Calculated properties

compound & space group & system & theory & result \\
\hline
antifluorite Na2Se & - & on the r2SCAN+rVV10 structure & G₀W₀@r²SCAN, plus r²SCAN's shift by spin-orbit coupling & computed E_g^dir 4.11 eV \\
Au15AgSn4 & P4/mmm, #123 & - & DFT (PBEsol) & density of states N(E) averaged over approximately E_F ± 0.4 eV 0.357 states/eV per atom; Hill-averaged shear modulus G_H 5.09 GPa; isotropic Young's modulus in the Voigt–Reuss–Hill (VRH) scheme 15.08 GPa; C11 146.5 GPa; C12 122.4 GPa; C13 128.6 GPa \\